NaCa2GdFe4Ti8O24 (Pmm2) | r²SCAN+U, with HSE06's ε∞ | static ε_r: 89
ScSeS (P-1) | r²SCAN | static ε_r: 19
LaAlSe2 (Pmn21) | GGA-PBEsol (remark: doubtful) | static ε_r: 27
Pd2ZrO6 (P-31m) | r²SCAN | static ε_r: 23